| crystal | symmetry | functional | frequency of the lowest Γ-point optical mode (negative values denote imaginary frequencies) [1/cm] | direction-averaged lattice contribution to the thermal conductivity at 300 K [W/mK] | phonon thermal conductivity κph in the plane normal to c at 300 K [W/mK] | κL along the c axis at 300 K [W/mK] | average κL at 300 K (isotopically pure) [W/mK] |
|---|---|---|---|---|---|---|---|
| CsYO2 | P63/mmc | DFT (PBEsol) | 45.05 | 7.281 | 8.013 | 5.817 | 7.282 |